Computed values

With r2SCAN, we obtain for MgPrSn in #62 a nearest neighbours (Mg–Sn) of 2.90 Å and a nearest neighbours (Pr–Sn) of 3.31 Å.
Calculations on Ag4Co3Cu in #123 with PBEsol+DMFT yield a largest lasting moment of a d shell in the paramagnet of 1.716 μB and a largest instantaneous moment of a d shell of 1.889 μB.
With r2SCAN+rVV10 with HSE06 band edges, we obtain for an iron-on-zinc substitution in ordered Cd0.5Zn0.5Te in #156 a zero phonon line (hole capture at charge -1) of 1.42 eV, a relaxation energy (hole capture at charge -1) of 0.15 eV, a mean phonon energy (hole capture at charge -1) of 14 meV, a lower bound on the Huang Rhys factor (hole capture at charge -1) of 10.5, a classical barrier to nonradiative capture (hole capture at charge -1) of 2.70 eV and an emission peak if radiative (hole capture at charge -1) of 1.27 eV.
Calculations on SrRhB in P4/nmm with r2SCAN+rVV10 yield a field gradient Vzz (B) of 0.71 ×10²¹ V/m², a field gradient's asymmetry (B) of 0.00, a quadrupole coupling size (B) of 0.696 MHz and a highest NQR line (B) of 0.348 MHz.
Calculations on PdAgZn2 in Fm-3m with r2SCAN (remark: metallic, and in good metals electrons carry most of the heat) yield an electronic thermal conductivity by Wiedemann Franz at 300 K of 120 W/(m K), a bulk over shear modulus of 4.34, a longitudinal sound speed of 4.24 km/s, a transverse sound speed of 1.78 km/s, a mean sound speed of 2.01 km/s, a Debye temperature of 245 K and a minimum lattice thermal conductivity of 0.72 W/(m K).
With r2SCAN, we obtain for YNbO4 in P2/c (at 300 K) a lattice thermal conductivity of 6.7 W/(m K), an isotopically pure lattice thermal conductivity of 6.7 W/(m K), a lattice thermal conductivity in 100 nm grains of 4.9 W/(m K), a lattice thermal diffusivity of 2.6 mm²/s, an isochoric heat capacity of 2.57 MJ/(m³ K) and a heat capacity weighted anharmonic linewidth percent of frequency of 2.0.
With r2SCAN+rVV10, we obtain for Na3AgO2(001) (Ibam)/SrTiO3(100) (Pm-3m) a work of separation of 1.87 J/m², a shortest distance across of 2.02 Å and an interface dipole of -4.20 eV.
Calculations on CaP2Pt in #10 with r2SCAN yield a volume of 20 Å³/atom.
Calculations on a molybdenum-on-arsenic substitution in As2BaO8Zn2 in #14 (site multiplicity 4, Wyckoff letter e, coordinates 0.45 0.7 0.07) with HSE06 yield a transition level above valence band (+1/0) of 4.11 eV and a transition level below conduction band (+1/0) of 1.08 eV.
With r2SCAN, we obtain for PtSi2 in #58 a bulk modulus of 161 GPa.
Calculations on Ba4PSb3Zn2 in #8 with PBEsol (remark: without LO-TO splitting) yield a highest zone-center phonon of 244 cm-1.
With r2SCAN + SOC, we obtain for electrons as charge carriers in Pt4Sb4Ti2Zr in #121 (remark: The undoped crystal's own electrons and holes change the coefficient by 10 μV/K or more up to 10¹⁹ per cm³ at 900 K, and the second set's often at heavier doping and lower temperature too. Those values hang on the gap, and on giving electrons and holes the same relaxation time. HSE06 gives these bands a gap of 1.40 eV) a Seebeck coefficient at 900 K (doping 1e+18 per cm³) of -242 μV/K, a Seebeck coefficient at 900 K (doping 1e+19 per cm³) of -502 μV/K, a Seebeck coefficient at 900 K (doping 1e+20 per cm³) of -327 μV/K and a Seebeck coefficient at 900 K (doping 1e+21 per cm³) of -158 μV/K.